First-principles data

Q: What does PET-OMAD-S (machine-learned potential) give for GaScN$_2$ (P4/mmm)?
A: The conventional cell volume is 41.75 Å³ and the number of atoms in the cell is 4.